Simulation summary

Crystal; Symmetry; Theory; Result
YPdPt2; P4/mmm; r2SCAN; "unscreened Drude plasma frequency ħω_p 4.94 eV; smallest eigenvalue of the unscreened plasma frequency tensor 4.40 eV; lowest plasmon excitation energy 12.47 eV; total solar absorptance of an opaque surface 45 %; T_vis of a 10 nm film 15 %; width of the hyperbolic frequency range 0.00 eV"
lithium rhodium hydride Li2RhH4; No. 139; r2SCAN; "unscreened Drude plasma frequency ħω_p 4.83 eV; smallest eigenvalue of the unscreened plasma frequency tensor 0.34 eV; lowest plasmon excitation energy 3.68 eV; threshold photon energy ħω_ib for interband absorption 1.44 eV; extent of the optically clear region above the plasmon energy 1.08 eV; total solar absorptance of an opaque surface 48 %"
Sr3Rh2Pd2Sb4; P-3m1; r2SCAN+rVV10; "unscreened Drude plasma frequency ħω_p 4.21 eV; smallest eigenvalue of the unscreened plasma frequency tensor 0.41 eV; lowest plasmon excitation energy 12.95 eV; plasmonic quality factor −ε_1/ε_2 at 633 nm 0.15; total solar absorptance of an opaque surface 48 %; T_vis of a 10 nm film 45 %"
strontium rhodium gallium germanide SrRh2GaGe; No. 129; r2SCAN; "unscreened Drude plasma frequency ħω_p 4.28 eV; smallest eigenvalue of the unscreened plasma frequency tensor 3.80 eV; lowest plasmon excitation energy 13.86 eV; plasmonic quality factor −ε_1/ε_2 at 633 nm 0.30; total solar absorptance of an opaque surface 39 %; T_vis of a 10 nm film 30 %"
Ti3Cu3Ga2 intermetallic; No. 47; r2SCAN; "unscreened Drude plasma frequency ħω_p 3.75 eV; smallest eigenvalue of the unscreened plasma frequency tensor 3.36 eV; lowest plasmon excitation energy 15.46 eV; plasmonic quality factor −ε_1/ε_2 at 633 nm 0.01; total solar absorptance of an opaque surface 45 %; T_vis of a 10 nm film 28 %"
titanium tantalum tin carbide Ti3TaSn2C2; No. 156; r2SCAN; "unscreened Drude plasma frequency ħω_p 4.53 eV; smallest eigenvalue of the unscreened plasma frequency tensor 2.83 eV; lowest plasmon excitation energy 16.63 eV; total solar absorptance of an opaque surface 46 %; T_vis of a 10 nm film 28 %; width of the hyperbolic frequency range 0.00 eV"
magnesium nickel arsenide MgNiAs; No. 62; r2SCAN; "unscreened Drude plasma frequency ħω_p 3.82 eV; smallest eigenvalue of the unscreened plasma frequency tensor 2.39 eV; lowest plasmon excitation energy 17.90 eV; total solar absorptance of an opaque surface 52 %; T_vis of a 10 nm film 35 %; width of the hyperbolic frequency range 0.00 eV"
LaMgBi2 intermetallic; No. 123; r2SCAN+rVV10; "unscreened Drude plasma frequency ħω_p 6.59 eV; smallest eigenvalue of the unscreened plasma frequency tensor 5.23 eV; lowest plasmon excitation energy 13.38 eV; plasmonic quality factor −ε_1/ε_2 at 633 nm 0.40; total solar absorptance of an opaque surface 33 %; T_vis of a 10 nm film 40 %"